Formula	Symmetry	observed	Functional	Result
SeSn	P21/m	SeSn (orthorhombic, distorted NaCl, Pnma): static permittivity = 45	r2SCAN and r2SCAN+rVV10	static dielectric constant κ 52.5
CaO2Tl2	R-3m	-	r2SCAN+D3(BJ)	average electron effective mass 0.86 m_0
HP-Bi2O3	P31c	Bi2O3 (cubic): refractive index = 2.42 (at 589 nm)	r2SCANh, of the electrons alone, at long wavelengths	double refraction 0.039; index of refraction 2.444
C4CdHgN4S2Se2	C2	-	DFT (PBEsol)	V/N 22.5 A^3/atom